First-principles data

| formula | space group | case | method | result | expt. |
|---|---|---|---|---|---|
| AgCaTeF | P4/nmm, no. 129 | - | HSE06 hybrid DFT | calculated least direct gap 2.25 eV | - |
| NbCuSiH | P4/nmm, no. 129 | - | r2SCAN meta-GGA | density 6.92 g/cm³; cohesive energy 4.56 eV/atom; states at Fermi level 0.33 per eV per atom | - |
| CrS | Cmcm, no. 63 | - | r²SCAN+rVV10 | density 4.09 g/cm³; cohesive energy 4.24 eV/atom; states at Fermi level 0.096 per eV per atom | CrS (phase not stated): density 4.09 g/cm³, cohesive energy 824 kJ/mol (heats of formation) |
| Cu₂PdO₃ | Ama2, no. 40 | - | r2SCAN meta-GGA | energy of formation -0.7 eV per atom | - |
| MnFeW₂Si₄ | Pmc2₁, no. 26 | 2 + 2 superlattice | DFT (PBE) | density of states within about 0.4 eV of the Fermi level 0.603 states/eV per atom; spin polarisation near the Fermi level -4.52 %; largest spin moment on one atom 1.328 μB | - |
| Ga₄PbSi | R3m, no. 160 | -2% uniaxial strain along [0001] | DFT (PBEsol) | density of states within about 0.2 eV of the Fermi level 0.420 states/eV per atom; energy relative to the unstrained cell 0.661 meV/atom; uniaxial stress, positive in tension -0.454 GPa | - |
| LaGe | Pnma | - | r²SCAN+rVV10 | spin polarisation of the current, negative for the minority spin 9 %; root-mean-square Fermi velocity 3.57 10⁵ m/s; lowest plasma frequency of any direction 2.50 eV; resistivity times mean free path 20.8 10⁻¹⁶ Ω m²; resistivity times mean free path, along the best axis 13.7 10⁻¹⁶ Ω m²; resistivity times mean free path, along the worst axis 29.8 10⁻¹⁶ Ω m² | - |
| ZrSnS₃ | Pnma, no. 62 | - | r²SCAN+rVV10 | density 4.24 g/cm³; energy above competing phases -15 meV/atom; cohesive energy 5.04 eV/atom | density 4.302 g/cm³ (orthorhombic, calculated from X-ray cell) |
| ordered InP₀.₅Sb₀.₅ | R-3m, no. 166 | - | DFT (PBEsol) | bulk modulus 66 GPa | - |
| FeMoO₄ | Cmcm, no. 63 | - | r²SCAN+U | energy of formation -1.8 eV per atom | FeMoO4 (monoclinic, C2/m): formation enthalpy -1060.2 kJ/mol (298 K) |
| AcRu₂In₂B | P4/mmm, no. 123 | - | DFT (PBEsol) | density 9.81 g/cm³; states at Fermi level 0.28 per eV per atom | - |
| Ge₃TeI₂Br₂ | P-3m1, no. 164 | - | r²SCAN, of the electrons alone | birefringence 0.956; refractive index 3.117 | - |